Computed values

When Al2In2BP5 in Cm is calculated with GFN1-xTB (tight binding), the cell volume V is 421.7 Å³, the number of atoms in the cell is 20 and the volume per atom is 21.08 Å³. We ran MACE-MPA-0 (machine-learned potential) on GaSc3O in C2/c and found that its cell volume V (Z = 4) is 358.8 Å³ and its volume per atom is 17.94 Å³.